DFT results

RhMn₄Ti₅ [P4/mmm, tetragonal] was studied in r²SCAN, where its Ti-3d N(E_F) per eV per Ti atom equals 0.44, its Mn-3d N(E_F) per eV per Mn atom equals 0.83 and its Rh-4d N(E_F) per eV per Rh atom equals 0.15.
Within r²SCAN+rVV10, amorphous Al–Si–B–O–N (14.9 at.% Al, 13.6 at.% Si, 11.6 at.% B, 45.5 at.% O and 14.4 at.% N) (remark: a learned potential made the glass) is found to have a phonon heat capacity C_v(500 K) in the harmonic approximation of 1.05 J/g·K and a phonon heat capacity C_v(600 K) in the harmonic approximation of 1.12 J/g·K.
Holes in PdBa₂H₄ [Pnma, orthorhombic] was studied in r²SCAN with spin–orbit coupling, where its maximum PF/τ at 300 K equals 14 ×10¹⁰ W/(m K² s), its maximum PF/τ at 600 K equals 23 ×10¹⁰ W/(m K² s) and its maximum PF/τ at 900 K equals 26 ×10¹⁰ W/(m K² s).
Within RPA+ on r²SCAN's orbitals, B interstitial migration in α-quartz GeO₂ (charge state +3) (remark: r2SCAN's barrier changed by +0.32 eV from the smaller supercell to the larger, so it may not be converged in the cell's size; this method missed its lab check) is found to have a migration energy barrier in the [0 0 1] direction of 0.84 eV.
Within r²SCAN+rVV10 shifted to the HSE06 gap, NaCeSe2 [R-3m] is found to have a direct absorption onset at α = 1 μm⁻¹ of 3.01 eV, a calculated absorption threshold measured from the band-gap energy of 0.19 eV, a direct absorption onset at α = 10 μm⁻¹ of 4.98 eV, a direct absorption coefficient at 589 nm of 0.00 per μm and a maximum theoretical PV efficiency for a 0.5-micrometer-thick absorber (direct absorption only) of 3.6 %.
Within r²SCAN+rVV10, HfZnCl₆ [P3̄1c, trigonal] is found to have an E_form of -1.89 eV atom⁻¹.
IrKTe₂ [P6₃/mmc, hexagonal] was studied in GGA-PBEsol (remark: doubtful), where its static k value equals 15.5.
Within r²SCAN+U, quadruple perovskite Mn₄Cu₃YO₁₂ is found to have an yttrium electric field gradient (V_zz) of 0.00 ×10²¹ V/m², a copper electric field gradient (V_zz) of -6.64 ×10²¹ V/m², a η_Q(Cu) of 0.29, a size of the Cu NMR quadrupolar coupling C_Q of 35.3 MHz, a maximum copper nuclear quadrupole resonance (NQR) frequency of 17.9 MHz and a manganese electric field gradient (V_zz) of -1.23 ×10²¹ V/m².
A (101̄1)-oriented surface of delta2-MoN (terminated by a half layer of Mo over N) was studied in r²SCAN, where its tensile surface stress τ averaged over in-plane directions equals 2.3 N/m.
C₁₀H₇ClN₄O₇ [P1̄, triclinic] was studied in r²SCAN+rVV10, where its E_above_hull equals 430 meV/atom, its cohesion energy equals 4.91 eV atom⁻¹ and its mass density equals 1.80 g/cm3.
Within a dielectric-dependent hybrid with spin–orbit coupling, the PbTi0.25Sn0.75O3/LaInO3 heterojunction, strained to PbTi0.25Sn0.75O3 (001) is found to have an E_v(PbTi0.25Sn0.75O3) - E_v(LaInO3) of 0.304 eV, a calculated E_g(PbTi0.25Sn0.75O3) of 3.455 eV and a calculated E_g(LaInO₃) of 4.898 eV.
Within r²SCAN, InGaS3 [P61] is found to have a volume per atom of 23.9 Å^3/atom.
CoCaP₂O₇ [P1̄, triclinic] (calculated at 600 K) was studied in r²SCAN+U, where its cubic anharmonic force as a percentage of the harmonic force at classical thermal displacements equals 19, its percentage share of four-phonon interactions in the scattering of heat-conducting phonons equals 24 and its coherence contribution to lattice thermal conductivity in percent equals 51.
Within r²SCAN, PtPd₄MgSb [P4/mmm, tetragonal] is found to have a Re(ε) at 633 nm of -6.7 and an imaginary part of the dielectric constant at a wavelength of 633 nm of 23.
beta-V₂Mg₂O₇ was studied in r²SCAN, where its elastic constant C45 equals 3.4 GPa, its elastic constant C46 equals -2.9 GPa and its elastic constant C56 equals 4.1 GPa.
Within r²SCAN+U+rVV10, FeAs₄F₁₈ [P2₁/c, monoclinic] is found to have a phonon cutoff frequency of 776 cm^-1, a highest LO phonon frequency at Γ of 776 cm^-1, an average phonon frequency of 321 cm^-1, a Debye temperature from the first moment of the phonon density of states of 617 K, a largest phonon DOS gap of 22 cm^-1 and a ZPVE of 59.8 meV/atom.
Within DFT-LDA, Ni₃PdZr₂HfAs₄ [Pm, monoclinic] is found to have a density of states within about 0.4 eV of the Fermi energy of 0.367 states/eV per atom.
Within r²SCAN0, K3Nb2AsSe11 [Cc] is found to have a calculated minimum direct energy gap of 2.94 eV.
Within r²SCAN, Cu₄Pd₃Ni [P4/mmm, tetragonal] is found to have an unscreened free-carrier plasma energy ħω_p of 5.13 eV, a lowest bare plasma energy over all polarisations of 5.01 eV, a negative of the ratio of the real to the imaginary part of the permittivity at 633 nm of 0.53, a total solar absorptance of an opaque surface of 34 %, a VLT (10 nm film) of 25 % and a width of the hyperbolic region of 0.00 eV.
MnGa2Se4 [I-4] (at 300 K) was studied in r²SCAN, where its κ_L equals 6.5 W/(m K), its κ_lat without phonon-isotope scattering equals 6.6 W/(m K), its phonon thermal conductivity for a grain size of 100 nm equals 3.4 W/(m K), its thermal diffusivity α (lattice only) equals 4.2 mm²/s, its volumetric heat capacity at constant volume equals 1.55 MJ/(m³ K) and its heat-capacity-weighted phonon–phonon linewidth in per cent of frequency equals 0.85.
Within r²SCAN+rVV10, amorphous Ta₂₅.₈Si₃.₂O₇₁ (remark: a learned potential made the glass) is found to have a ρ of 6.884 g/cm3, an E of 89.673 GPa, an average cation coordination number of 5.411, a bond length (mean) of 1.923 Å and a ΔE_form of -3.010 eV atom⁻¹.
Within vdW-DF2, MnCuCo4Sn2 [P4/mmm] (1 + 1 superlattice) (remark: doubtful: it relaxed to a cell whose proportions differ from the given one's by over 8%) is found to have a calculated energy band gap of 0.00 eV.
Au₃Ag₂Sr [Cmcm, orthorhombic] was studied in r²SCAN, where its minimum Ag–Ag interatomic distance equals 2.73 Å, its shortest Ag–Au distance equals 2.76 Å, its minimum Au–Au interatomic distance equals 2.77 Å and its shortest Sr–Au distance equals 3.27 Å.
Within r²SCAN shifted to the HSE06 gap, SbO(PO4) [Fddd] is found to have a static index of refraction (electronic only) of 1.74, a high-frequency relative permittivity of 3.01, an optical constant n at 589 nm of 1.76, a long-wavelength birefringence of 0.013, a Δn(589 nm) of 0.013 and an Abbe value of 49.